When Ca8Pt3Au2 in Cmmm is calculated with DFT-r2SCAN, the unit-cell volume is 702.3 Å³, the number of atoms in the cell is 26 and the volume per atom is 27.01 Å³.

When Pd3BrCl5 in P-1 is calculated with r²SCAN+rVV10, the cell volume V (Z = 2) is 410.8 Å³.

When Tl2Al2Sb2O7 in P-3m1 is calculated with DFT-r2SCAN, the unit-cell volume is 233.6 Å³ and the number of formula units Z is 1.

When RbBeF3 in P212121 is calculated with SevenNet-0 (machine-learned potential), the unit cell volume (Z = 4) is 346.5 Å³.

When La6BiO12 in R-3 is calculated with DFT-r2SCAN, the unit cell volume (hexagonal axes) is 943.9 Å³, the number of atoms in the cell is 57 and the volume per atom is 16.56 Å³.

When Rb3YU2Se6 in C2/m is calculated with r²SCAN+rVV10, the volume of the unit cell (24 atoms) is 757.7 Å³ and the volume per atom is 31.57 Å³.

When EuRu2CP in Cmcm is calculated with PBE+U, the cell volume V (Z = 4) is 308.0 Å³ and the volume per atom is 15.40 Å³.

We ran CAM-B3LYP+SOC on Mg2HgO3 in C2/m and found that its unit cell volume is 141.1 Å³ and its number of formula units Z is 2.

We ran WC on Ca3SeO6 in R-3 and found that its unit cell volume (hexagonal axes, 30 atoms) is 371.7 Å³.

When BaCdPCl in R3m is calculated with TM, the volume of the conventional unit cell (hexagonal axes) is 341.8 Å³ and the number of atoms in the cell is 12.

When silicon monosulfide in Cmc21 is calculated with r²SCAN+D4, the unit cell volume is 178.3 Å³ and the number of formula units Z is 4.

We ran mBEEF on Ca6Pb2NF in Fm-3m and found that its volume of the conventional unit cell is 983.2 Å³ and its number of atoms in the cell is 40.

We ran DFT-PBEsol on AgZn3InO5 in P1 and found that its conventional cell volume (20 atoms) is 265.4 Å³ and its volume per atom is 13.27 Å³.

We ran DFT-r2SCAN on AlGa2 in I4/mmm and found that its unit cell volume is 101.8 Å³ and its number of atoms in the cell is 6.

When ordered In0.5GaAl0.5Se3 in R3 is calculated with DFT-PBE, the unit cell volume (hexagonal axes) is 692.3 Å³ and the number of atoms in the cell is 30.

We ran DFT-r2SCAN on Nb10C7 in C2/m and found that its cell volume V (34 atoms) is 442.3 Å³ and its volume per atom is 13.01 Å³.

When Fe7W in Im-3m is calculated with EAM (force field), the cell volume (Z = 2) is 193.4 Å³.

We ran r²SCAN+rVV10 on Ba2BiCl in R-3m and found that its unit-cell volume (hexagonal axes) is 474.4 Å³ and its number of atoms in the cell is 12.

We ran DFT-PBE on D022 tantalum trialuminide and found that its cell volume is 127.5 Å³ and its number of formula units Z is 2.

We ran rev-vdW-DF2 on Er in P63/mmc and found that its unit cell volume is 59.36 Å³, its number of atoms in the cell is 2 and its volume per atom is 29.68 Å³.

We ran DFT (LDA) on MoTaC2 in P3m1 and found that its cell volume is 97.26 Å³ and its number of formula units Z is 2.

We ran DFT-PBEsol on KSnO3 in P4mm and found that its conventional cell volume (Z = 1) is 82.22 Å³ and its volume per atom is 16.44 Å³.

We ran AM05 on CaB6 in Pm-3m and found that its volume of the conventional unit cell (7 atoms) is 70.12 Å³ and its volume per atom is 10.02 Å³.

We ran SCAN on Sc2GeS in R-3m and found that its unit cell volume (hexagonal axes, 12 atoms) is 231.6 Å³.